DFT results

- AgScSeS (R3m): HSE06 hybrid DFT volume of the unit cell (hexagonal axes) 270.0 Å³, number of atoms in the cell 12
- MgV2O2F6 (P1): r2SCAN+U volume of the unit cell 148.9 Å³, number of atoms in the cell 11
- Sc$_{2}$Co$_{2}$MnRuGe$_{4}$ (C222): DFT (PBEsol) (remark: not the ground state) volume of the unit cell 303.2 Å³, number of atoms in the cell 20
- Sn2BiNbO6 (Pmm2): rVV10 volume of the unit cell 170.5 Å³, number of formula units Z 1
- TiMnSi$_{2}$ (Pbam): r2SCAN meta-GGA volume of the unit cell (48 atoms) 632.2 Å³
- U3ZrSb5 (P63/mcm): r2SCAN+rVV10 volume of the unit cell 468.4 Å³, number of formula units Z 2
- Nb$_{6}$Mn$_{6}$ZnGaSi$_{4}$ (Pmm2): r2SCAN meta-GGA volume of the unit cell (Z = 1) 269.5 Å³
- PtCu$_{2}$Al (F-43m): BEEF-vdW volume of the unit cell (16 atoms) 219.1 Å³
- cadmium silicon diarsenide (Aem2): DFT (PBEsol) volume of the unit cell (Z = 8) 767.9 Å³, volume per atom 24.00 Å³
- Cd$_{2}$MnTiO$_{6}$ (R3): DFT (PBE) volume of the unit cell (hexagonal axes) 356.1 Å³, number of atoms in the cell 30, volume per atom 11.87 Å³
- WP (P63mc): WC volume of the unit cell 63.89 Å³, number of atoms in the cell 4, volume per atom 15.97 Å³
- calcium titanium trioxide (R3m): MACE-MPA-0 (machine-learned potential) volume of the unit cell (hexagonal axes) 179.6 Å³, number of atoms in the cell 15
- InGaSTe (Pm): MACE-MPA-0 (machine-learned potential) volume of the unit cell 247.8 Å³, number of formula units Z 2
- Sc$_{3}$NiC$_{4}$ (Immm): r2SCAN meta-GGA volume of the unit cell 177.6 Å³, number of formula units Z 2
- ordered CdSe$_{0.125}$S$_{0.375}$Te$_{0.5}$ (Pm): DFT (PBEsol) volume of the unit cell (16 atoms) 475.7 Å³, volume per atom 29.73 Å³
- titanium monoboride (Pnma): DFT (PBEsol) volume of the unit cell 83.27 Å³, number of formula units Z 4
- CuAgZnSnS$_{4}$ (P2$_{1}$): PET-OMat-S (machine-learned potential) volume of the unit cell 351.9 Å³, number of atoms in the cell 16
- manganese monotelluride (P4$_{2}$/mnm): PET-OMat-S (machine-learned potential) (remark: not the ground state) volume of the unit cell 270.7 Å³, number of atoms in the cell 8
- V$_{4}$CNH$_{2}$ (P2/c): r2SCAN meta-GGA volume of the unit cell 130.1 Å³, number of formula units Z 2
- CaH2 (P42/mnm): DFT (PBEsol) volume of the unit cell 91.29 Å³, number of atoms in the cell 6
- K$_{4}$CoSi$_{2}$O$_{7}$ (P-1): PBE+U volume of the unit cell (Z = 1) 248.1 Å³
- InAlP$_{2}$ (P3m1): rSCAN volume of the unit cell 91.72 Å³, number of formula units Z 1
- AgSi (P21/m): DFT (PBEsol) volume of the unit cell 66.98 Å³, number of formula units Z 2, volume per atom 16.75 Å³
- B5AlN4As2 (R3): r2SCAN meta-GGA volume of the unit cell (hexagonal axes, 36 atoms) 345.6 Å³